* β-GaSe, F-for-Se substitution, in the growth that favours it most: r²SCAN+rVV10 with HSE06 band edges ΔE$_f$(q = +1) with the Fermi energy at the VBM 1.04 eV, ΔE$_f$(q = 0) with the Fermi energy at the VBM 1.79 eV, ΔE$_f$(q = -1) with the Fermi energy at the VBM 2.62 eV
* ordered Hf$_{0.875}$Zr$_{0.125}$O$_2$ [P$\bar{1}$], Hf self-interstitial, in the growth that favours it most: r²SCAN with HSE06 band edges (remark: further charges may be stable) ΔE$_f$(q = +4) with the Fermi energy at the VBM -10.19 eV, ΔE$_f$(q = +3) with the Fermi energy at the VBM -6.92 eV
* chalcopyrite MgGeSb$_2$, As-for-Ge substitution, in the growth that favours it most: r²SCAN+rVV10 with HSE06 band edges ΔE$_f$(q = +1) with the Fermi energy at the VBM 0.94 eV, ΔE$_f$(q = 0) with the Fermi energy at the VBM 1.48 eV, ΔE$_f$(q = -1) with the Fermi energy at the VBM 2.33 eV
* SrLi$_2$GeS$_4$ [I$\bar{4}$2m], Na-for-Sr substitution, in the growth that favours it most: r²SCAN with HSE06 band edges ΔE$_f$(q = +1) with the Fermi energy at the VBM 1.02 eV, ΔE$_f$(q = 0) with the Fermi energy at the VBM 1.06 eV, ΔE$_f$(q = -1) with the Fermi energy at the VBM 1.47 eV
* ordered In$_{0.75}$Al$_{0.25}$P [P$\bar{4}$3m], vacancy on the In sublattice, in the growth that favours it most: r²SCAN with HSE06 band edges ΔE$_f$(q = +3) with the Fermi energy at the VBM 1.33 eV, ΔE$_f$(q = +2) with the Fermi energy at the VBM 1.92 eV, ΔE$_f$(q = +1) with the Fermi energy at the VBM 2.11 eV, ΔE$_f$(q = 0) with the Fermi energy at the VBM 3.66 eV, ΔE$_f$(q = -1) with the Fermi energy at the VBM 4.71 eV, ΔE$_f$(q = -2) with the Fermi energy at the VBM 5.67 eV
* Mg$_2$SeO$_3$F$_2$ [Pnma], F self-interstitial, in the growth that favours it most: r²SCAN with HSE06 band edges ΔE$_f$(q = 0) with the Fermi energy at the VBM 1.97 eV, ΔE$_f$(q = -1) with the Fermi energy at the VBM 4.47 eV
* La4Al2O9 [P21/c], F on O's site, site 4e at 0.43 0 0.11, in the growth that favours it most: r²SCAN with HSE06 band edges (remark: further charges may be stable) ΔE$_f$(q = +1) with the Fermi energy at the VBM -4.01 eV
* AlLi$_5$O$_4$ [Pbca], Li-on-Al antisite defect, in the growth that favours it most: r²SCAN with HSE06 band edges (remark: further charges may be stable) ΔE$_f$(q = -1) with the Fermi energy at the VBM 4.10 eV, ΔE$_f$(q = -2) with the Fermi energy at the VBM 7.51 eV
* 3C-SiC [F-43m], Hf on Si's site, in the growth that favours it most: r²SCAN with HSE06 band edges ΔE$_f$(q = 0) with the Fermi energy at the VBM 3.27 eV
* BaHf(PO4)2 [C2/m], interstitial Ba, in the growth that favours it most: r²SCAN with HSE06 band edges (remark: further charges may be stable) ΔE$_f$(q = +2) with the Fermi energy at the VBM -5.58 eV
* C2H6O2 [P212121], O vacancy, site 4a at 0.01 0.65 0.89, in equilibrium with the phases into which the crystal would decompose: r²SCAN+rVV10 with HSE06 band edges (remark: Its formation energy is below zero at every Fermi level, so either the crystal takes up this defect in bulk, or a competing phase that would limit it isn't listed) ΔE$_f$(q = +2) with the Fermi energy at the VBM -3.21 eV, ΔE$_f$(q = +1) with the Fermi energy at the VBM -1.08 eV, ΔE$_f$(q = 0) with the Fermi energy at the VBM -0.24 eV, ΔE$_f$(q = -1) with the Fermi energy at the VBM 6.92 eV
* löllingite (FeAs$_2$), vacancy on the Fe sublattice, in the growth that favours it most: r²SCAN with HSE06 band edges ΔE$_f$(q = +1) with the Fermi energy at the VBM 1.50 eV, ΔE$_f$(q = 0) with the Fermi energy at the VBM 1.90 eV
* NaAu(IO3)4 [P1], interstitial H, in equilibrium with the phases into which the crystal would decompose: r²SCAN with HSE06 band edges ΔE$_f$(q = +1) with the Fermi energy at the VBM -1.55 eV, ΔE$_f$(q = -1) with the Fermi energy at the VBM 4.24 eV
* Zr$_3$Ba$_4$O$_{10}$ [I4/mmm], Zr self-interstitial, in the growth that favours it most: r²SCAN with HSE06 band edges ΔE$_f$(q = +4) with the Fermi energy at the VBM -9.98 eV, ΔE$_f$(q = +3) with the Fermi energy at the VBM -5.84 eV
* ZnLa$_2$BaO$_5$ [I4/mcm], H in an interstitial position, in the growth that favours it most: r²SCAN with HSE06 band edges ΔE$_f$(q = +1) with the Fermi energy at the VBM -1.51 eV, ΔE$_f$(q = -1) with the Fermi energy at the VBM 5.07 eV
* Bi$_4$Mg$_5$Ba [P$\bar{3}$m1], Li-for-Mg substitution, site 1b at 0 0 0.5, in the growth that favours it most: r²SCAN+rVV10 with HSE06 band edges ΔE$_f$(q = 0) with the Fermi energy at the VBM 0.42 eV, ΔE$_f$(q = -1) with the Fermi energy at the VBM 0.43 eV